Computed values

Zn3ZrTi2N6 (P31m), gap: HSE06, wavelength: 589, thickness: 500 by r²SCAN with independent particles and HSE06's gap, at 589 nm → n at 589 nm (for ħω < direct E_g) 3.13, birefringence at 589 nm (if below the direct band gap) 0.336
Ge2SeS2 (Cc), gap: HSE06, wavelength: 589, thickness: 500 by r²SCAN+rVV10 with independent particles and HSE06's gap, at 589 nm → n at 589 nm (for ħω < direct E_g) 2.822, birefringence at 589 nm (if below the direct band gap) 0.622
Li8Sr3Ca3CuP3N12 (P21), gap: HSE06, wavelength: 589, thickness: 500 by r²SCAN with independent particles and HSE06's gap, at 589 nm → n at 589 nm (for ħω < direct E_g) 2.20, birefringence at 589 nm (if below the direct band gap) 0.099